Computed values

crystal & symmetry & functional & remark & total spin moment [μB per formula unit] \\
\hline
GaBe$_{2}$AgTe$_{4}$ & No. 82 & HSE06+D3 & - & 0.00 \\
Ta-Nb-Fe compound Ta$_{4}$Nb$_{2}$Fe$_{7}$ & R$\bar{3}$m & DFT (r2SCAN) & - & 0.00 \\
CuAgMnSbS$_{4}$ & I$\bar{4}$ & DFT-PBEsol & another spin order may be lower & 4.0 \\
FeIr & I41/amd & DFT (r2SCAN) & - & 0.00 \\
ZnAl2S4 & Fd-3m & DFT (r2SCAN) & - & 0.00 \\
BiTa$_{7}$V$_{7}$TcO$_{40}$ & Cm & r2SCANh & - & 0.00 \\
cobalt iridium nitride Co$_{3}$IrN & Pm$\bar{3}$m & r2SCAN-L & - & 5.28 \\
Cu$_{2}$Be$_{2}$GeO$_{5}$ & P$\bar{1}$ & DFT (r2SCAN) & - & 0.00 \\
KFeGe2O6 & C2/c & r2SCAN+U & - & 0.00 \\
Ti4Ta2O13 & P2/m & DFT (r2SCAN) & - & 0.00 \\
Rh-Sn-Bi compound Rh$_{6}$Sn$_{5}$Bi & P3 & DFT (r2SCAN) & - & 0.00 \\
BiGeAsO$_{6}$ & P312 & hybrid DFT (HSE06) & - & 0.00 \\
K-La-Ti-Bi compound KLa$_{4}$Ti$_{12}$Bi$_{18}$ & C2/m & r2SCAN+rVV10 & the magnetic order is undecided & 1.05 \\
Bi23MoAs7Te24Se & Cm & r2SCAN+rVV10 & the magnetic order is undecided & 3.20 \\
ZrVS$_{3}$Se & Pm & HISS & doubtful: the run may have ended in a false, metastable or unconverged electronic or spin state; another spin order may be lower & 1.18 \\
strontium vanadium zinc fluoride SrVZnF$_{6}$ & P312 & DFT-PBEsol & - & 3.00 \\